monoclinic K2Ac2PaTe6 (space group C2/m) | r2SCAN+rVV10 | Pa spin moment magnitude (with SOC) 0.97 μ_B | net spin magnetic moment including spin–orbit interaction 0.94 μB per formula unit
cubic PbPaF6 (space group Fm-3m) | DFT-r2SCAN | Pa spin moment magnitude (with SOC) 0.75 μ_B | net spin magnetic moment including spin–orbit interaction 0.95 μB per formula unit